Within r2SCAN, a neutral V(Ga) center in chalcopyrite Ga0.5Al0.5N (Ga-rich growth conditions) is found to have a ΔE_f of 7.43 eV.
Within r²SCAN+rVV10, a neutral V(Cu) center in chalcopyrite InCuTe2 (Cu-rich growth conditions) is found to have a ΔE_f of 0.13 eV.
A neutral V(Cu) center in Ga2ZnCuLa (No. 119) (25-atom host supercell, chemical potentials taken from the elemental phases) was studied in HSE06 (remark: doubtful: it includes the strain energy of another functional's geometry), where its ΔE_f equals 1.16 eV.
A neutral O(i) center in NbTa2SbO10 (No. 8) (28-atom host supercell, chemical potentials taken from the elemental phases) was studied in r2SCAN (remark: doubtful: it includes the strain energy of another functional's geometry), where its ΔE_f equals 0.63 eV.
A neutral V(Ti) center (site 3 of 3) in Ti5ZrC6 (No. 164) (48-atom host supercell, chemical potentials taken from the elemental phases) was studied in r²SCAN+rVV10 (remark: doubtful: the cell's symmetry or starting geometry may have kept it from a lower structure), where its ΔE_f equals 9.81 eV.
Within r²SCAN+D3(BJ), a neutral Sn(i) center in Sn2ZrO6 (No. 162) (27-atom host supercell, chemical potentials taken from the elemental phases) is found to have a ΔE_f of 6.18 eV.
A neutral Va(O) center (site 2 of 4) in VP2O7 (No. 1) (40-atom host supercell, chemical potentials taken from the elemental phases) was studied in r²SCAN+D3(BJ)-ATM (remark: doubtful: it includes the strain energy of another functional's geometry), where its ΔE_f equals 4.32 eV.
Within MACE-MPA-0 (machine-learned potential), a neutral Ru(Al) center in Al4CuRu (No. 123) (24-atom host supercell, chemical potentials taken from the elemental phases) is found to have a ΔE_f of 1.44 eV.
A neutral Bi(Mo) center (5-fold site) in Mo2BiCuO8 (No. 1) (36-atom host supercell, chemical potentials taken from the elemental phases) was studied in PBEsol, where its ΔE_f equals 4.33 eV.
Within mBEEF, a neutral V(Mg) center (8-fold site) in Pd4ZrMg3 (No. 123) (32-atom host supercell, chemical potentials taken from the elemental phases) (remark: doubtful: it includes the strain energy of another functional's geometry) is found to have a ΔE_f of 2.52 eV.
A neutral V(Si) center (site 2 of 2) in Ru2LaSrSi2 (No. 99) (24-atom host supercell, chemical potentials taken from the elemental phases) was studied in r²SCAN+SOC, where its ΔE_f equals 3.74 eV.
Within PET-MAD-S 1.6 (machine-learned potential), a neutral S vacancy (site 2 of 2) in Cd6S2SeTe3 (P3m1) (36-atom cell, from the pure elements) is found to have a ΔE_f of 3.06 eV.
Within r2SCAN, a neutral V(Pd) center (site 4 of 6) in Sn4AgPd15 (No. 123) (40-atom host supercell, chemical potentials taken from the elemental phases) is found to have a ΔE_f of 1.25 eV.
A neutral In-on-Ti antisite in InMnTiS3 (Cmcm) (36-atom cell, from the pure elements) was studied in r2SCAN (remark: not the ground state; doubtful: it includes the strain energy of another functional's geometry), where its ΔE_f equals 3.90 eV.
A neutral V(Cd) center in ordered Cd0.5Zn0.5Se (No. 31) (32-atom host supercell, chemical potentials taken from the elemental phases) was studied in MACE-MPA-0 (machine-learned potential), where its ΔE_f equals 2.14 eV.
A neutral vanadium antisite on the cobalt site in half-Heusler CoVGe (24-atom host supercell, chemical potentials taken from the elemental phases) was studied in PBEsol, where its ΔE_f equals 3.93 eV.
Within r²SCAN+SOC, a neutral C interstitial in Pd5Au (C2/m) (36-atom cell, Au-rich) (remark: doubtful: it includes the strain energy of another functional's geometry) is found to have a ΔE_f of 0.77 eV.
Within r2SCAN, a neutral O vacancy in Ba4HfTi3O12 (I4mm) (site 4b at 0 0.5 0.02, O-rich) (remark: Another defect let the crystal relax to a form that is 4 meV per atom lower, so the crystal is unstable at 0 K, and these numbers are for the undistorted form) is found to have a ΔE_f of 5.19 eV.
A neutral Ag(i) center in Ag3Ca5 (No. 69) (in the silver-rich limit, using a cell of 32 atoms) was studied in r2SCAN, where its ΔE_f equals 0.48 eV.
A neutral O vacancy in LiFeO2 (P41212) (O-rich) was studied in r²SCAN+U, where its ΔE_f equals 4.22 eV.
Within SevenNet-0 (machine-learned potential), a neutral Al vacancy (site 4 of 4) in Al6As5Sb (R3) (48-atom cell, from the pure elements) is found to have a ΔE_f of 2.08 eV.
Within PET-MAD-S 1.6 (machine-learned potential), a neutral Cu(Al) center (14-fold site) in Al3CuRh4 (No. 47) (32-atom host supercell, chemical potentials taken from the elemental phases) is found to have a ΔE_f of 2.50 eV.
A neutral Cl(i) center in BiCs2Cl5 (No. 107) (32-atom host supercell, chemical potentials taken from the elemental phases) was studied in r2SCAN, where its ΔE_f equals -0.17 eV.
Within r2SCAN, a neutral H(i) center in PdRb2H6 (No. 225) (36-atom host supercell, chemical potentials taken from the elemental phases) is found to have a ΔE_f of 0.91 eV.